{"compound": "AlAu₄In₂Sr₂", "space_group": "I4/mmm, no. 139", "method": "DFT-r2SCAN", "shortest Au–Al distance [Å]": 2.54, "shortest In–Al distance [Å]": 2.85, "shortest Sr–Au distance [Å]": 3.32}